Calculated properties

| Compound | Space group | Method | Result |
|---|---|---|---|
| TlAc2OsO8 | P-1 | DFT (r2SCAN) | energy separation to the next valence band of the same spin 1.16 eV |
| Ba2TlNbO6 | R-3 | hybrid DFT (HSE06) | computed energy band gap 3.70 eV |
| IrFeMn6 | P4/mmm | DFT (r2SCAN) | average Bader charge of Mn 0.32 e; average Bader charge of Fe -0.31 e; average Bader charge of Ir -1.60 e |
| Cr3C | Cmcm | DFT (r2SCAN) | volumetric mass density 6.87 g cm⁻³ |